Calculated properties

## fibrous red P (space group P-1), substitutional sulfur impurity, Wyckoff site 2i, x = 0.29, y = 0.37, z = 0.33
r2SCAN+rVV10 with HSE06 band edges results
zero phonon line (electron capture at charge +1): 1.56 eV
relaxation energy (electron capture at charge +1): 0.88 eV
mean phonon energy (electron capture at charge +1): 17 meV
lower bound on the Huang Rhys factor (electron capture at charge +1): 53.3
classical barrier to nonradiative capture (electron capture at charge +1): 0.13 eV
emission peak if radiative (electron capture at charge +1): 0.68 eV

## NbSe3TeZr (space group Pm)
DFT (LDA) results
density of states within about 0.4 eV of the Fermi level: 0.530 states/eV per atom

## O6SbScTi (space group P-31c), silicon replacing antimony
r2SCAN with HSE06 band edges results
transition level above valence band (0/-1): 1.17 eV
transition level below conduction band (0/-1): 3.26 eV

## Pd6BiTe (space group P4/mmm)
DFT-r2SCAN results
shear modulus: 21.1 GPa
Young's modulus: 60.2 GPa
Poisson ratio: 0.43
density: 11.9 g/cm³
hydrostatic bulk modulus: 140 GPa
universal anisotropy index: 0.32